Simulation summary

At the r²SCAN level, Ag6(PF6)F6 (R-3) shows a magnetic moment at the Ag site of 0.11 μ_B.

According to r²SCAN+U, Lu2CoS2O14Te2 (P-1) has a magnetic moment at the Co site of 2.61 μ_B.

At the r²SCAN+U level, Ce2LaO4Br (P2/m) shows a magnetic moment at the Ce site of 0.90 μ_B.

According to r²SCAN+U+rVV10, TlCuMnCl6 (C2) has a magnetic moment at the Cu site of 0.59 μ_B and a magnetic moment at the Mn site of 3.80 μ_B.

At the r²SCAN level, Co8MnSc3 (R3m) shows a magnetic moment at the Mn site of 3.85 μ_B.

According to r²SCAN, GaIr2Co2Mn2Si (P-4m2) has a magnetic moment at the Co site of 1.35 μ_B, a magnetic moment at the Ir site of 0.13 μ_B, a magnetic moment at the Ga site of -0.05 μ_B and a magnetic moment at the Si site of -0.04 μ_B.

According to r²SCAN, InPd2Y5 (I4/mcm) has a magnetic moment at the In site of 0.04 μ_B.

According to r²SCAN, La3Ga4AmO12 (Pm) has a magnetic moment at the Am site of 5.47 μ_B.

At the r²SCAN+rVV10 level, OsOF5 (Pna21) shows a magnetic moment at the Os site of 0.36 μ_B and a magnetic moment at the O site of -0.08 μ_B.

According to r²SCAN+U, VEuF6 (R-3) has a magnetic moment at the Eu site of 6.15 μ_B and a magnetic moment at the V site of 1.33 μ_B.

According to r²SCAN, IrNi5 (Amm2) has a magnetic moment at the Ir site of 0.73 μ_B.

According to r²SCAN+U, PuBe2CsF8 (C2) has a magnetic moment at the Pu site of 4.42 μ_B.

According to r²SCAN+U+rVV10, VMn5Cl12 (C2/m) has a magnetic moment at the V site of 2.49 μ_B.

At the r²SCAN+U level, RhNiAg2O4 (P2/m) shows a magnetic moment at the Ni site of 1.55 μ_B and a magnetic moment at the Rh site of -0.34 μ_B.

At the r²SCAN+U level, PtNi2Ag3O6 (C2/m) shows a magnetic moment at the Ni site of 1.57 μ_B and a magnetic moment at the Pt site of -0.08 μ_B.

According to r²SCAN+rVV10, NpCs2Br4F2 (C2/m) has a magnetic moment at the Np site of 2.51 μ_B.